Simulation summary

r²SCAN shifted to the HSE06 gap + spin-orbit coupling gives Hg3BeTe4 in No. 215 a refractive index at long wavelengths of 3.29, an electronic permittivity of 10.8, a refractive index at 589 nm of 4.04, an onset of direct absorption at 1 per μm of 0.76 eV, a computed onset above band gap of 0.08 eV and an onset of direct absorption at 10 per μm of 1.93 eV.
r²SCAN shifted to the HSE06 gap gives K2NpHfO6 in No. 225 a refractive index at long wavelengths of 2.07, an electronic permittivity of 4.27, a refractive index at 589 nm of 2.13, a Abbe number of 21, an onset of direct absorption at 1 per μm of 4.25 eV and a computed onset above band gap of 0.54 eV.
r²SCAN+U+rVV10 shifted to the HSE06 gap gives Mn(NH3)2F2 in No. 12 a refractive index at long wavelengths of 1.53, an electronic permittivity of 2.33, a refractive index at 589 nm of 1.54, a birefringence at long wavelengths of 0.016, a birefringence at 589 nm of 0.017 and a Abbe number of 68.
r²SCAN+rVV10 shifted to the HSE06 gap predicts that C13H13N5O in No. 2 has a refractive index at long wavelengths of 1.83, an electronic permittivity of 3.34, a refractive index at 589 nm of 1.88, a birefringence at long wavelengths of 0.268, a birefringence at 589 nm of 0.297 and a Abbe number of 21.
r²SCAN+rVV10 shifted to the HSE06 gap gives Mg3Ga2Se6 in R3 a refractive index at long wavelengths of 2.30, an electronic permittivity of 5.30, a refractive index at 589 nm of 2.45, a birefringence at long wavelengths of 0.014, a birefringence at 589 nm of 0.022 and an onset of direct absorption at 1 per μm of 2.66 eV.
r²SCAN shifted to the HSE06 gap predicts that Na2SrThF8 in No. 119 has a refractive index at long wavelengths of 1.46, an electronic permittivity of 2.14, a refractive index at 589 nm of 1.47, a birefringence at long wavelengths of 0.005, a birefringence at 589 nm of 0.005 and a Abbe number of 93.
r²SCAN+rVV10 shifted to the HSE06 gap gives Ag2RuCl6 in No. 2 a refractive index at long wavelengths of 2.60, an electronic permittivity of 6.74, a refractive index at 589 nm of 3.03, a birefringence at long wavelengths of 0.080, a birefringence at 589 nm of 1.578 and an onset of direct absorption at 1 per μm of 1.38 eV.
r²SCAN shifted to the HSE06 gap predicts that KNaAl2O(AsO4)2 in No. 62 has a refractive index at long wavelengths of 1.64, an electronic permittivity of 2.68, a refractive index at 589 nm of 1.65, a birefringence at long wavelengths of 0.013, a birefringence at 589 nm of 0.014 and a Abbe number of 60.
As measured, BaB2O4 (R3c) has a refractive index of 1.67 (single crystal) and a size of the birefringence of 0.11 (β, single crystal, approximate). r²SCAN shifted to the HSE06 gap predicts that β-BBO (barium metaborate) has a refractive index at long wavelengths of 1.63, an electronic permittivity of 2.66, a refractive index at 589 nm of 1.64, a birefringence at long wavelengths of 0.089, a birefringence at 589 nm of 0.093 and a Abbe number of 67.
r²SCAN shifted to the HSE06 gap predicts that Tl2Zn3RuF12 in No. 166 has a refractive index at long wavelengths of 1.63, an electronic permittivity of 2.66, a refractive index at 589 nm of 1.66, a birefringence at long wavelengths of 0.012, a birefringence at 589 nm of 0.018 and an onset of direct absorption at 1 per μm of 2.60 eV.
r²SCAN shifted to the HSE06 gap gives K2SnCl2F4 in I4/mmm a refractive index at long wavelengths of 1.47, an electronic permittivity of 2.18, a refractive index at 589 nm of 1.49, a birefringence at long wavelengths of 0.068, a birefringence at 589 nm of 0.074 and a Abbe number of 57.
r²SCAN+rVV10 shifted to the HSE06 gap gives HfBr4 in P2/c a refractive index at long wavelengths of 2.02, an electronic permittivity of 4.09, a refractive index at 589 nm of 2.09, a birefringence at long wavelengths of 0.081, a birefringence at 589 nm of 0.098 and a Abbe number of 19.